Calculated properties

r2SCAN+rVV10 run on a-Si0.38Al0.27Mg0.25Zr0.1O1.615 (remark: a learned potential made the glass) finished: density (d) = 3.114 g/cm3, modulus of elasticity in tension = 107.335 GPa, mean coordination of the cations = 4.538, average bond length = 1.847 Å, formation energy relative to the pure elements = -3.111 eV/atom
r2SCAN+U run on PbCo(PO4)2 [C2/m] finished: theoretical density = 5.14 g/cm3, formation enthalpy with spin-orbit coupling = -1.913 eV/atom
r2SCAN run on K2Pr2Sb2O [I4/mmm] finished: theoretical density = 4.53 g/cm3, E_hull (compound itself excluded from the hull) = 59 meV per atom, DOS at E_F = 0.16 per eV per atom
r2SCAN+rVV10 run on a-Ge25S57Sb18 (remark: a learned potential made the glass) finished: mass per unit volume = 3.63 g/cm3
r2SCAN+rVV10 run on a-SiOxNy (N/(N+O) = 0.62) (remark: a learned potential made the glass) finished: density (d) = 2.924 g/cm3, modulus of elasticity in tension = 202 GPa, mean coordination of the cations = 4.04, average bond length = 1.711 Å, formation energy relative to the pure elements = -1.68 eV/atom
r2SCAN+rVV10 run on InSi2Sb [I-42d] finished: theoretical density = 4.48 g/cm3, E_hull (compound itself excluded from the hull) = 316 meV per atom, cohesive energy = 3.55 eV/atom
r2SCAN run on ScHfSi [P4/nmm] finished: theoretical density = 6.92 g/cm3, E_hull (compound itself excluded from the hull) = 122 meV per atom, cohesive energy = 5.65 eV/atom, DOS at E_F = 0.60 per eV per atom
r2SCAN run on Na2P [C2/m] finished: theoretical density = 1.93 g/cm3, cohesive energy = 2.27 eV/atom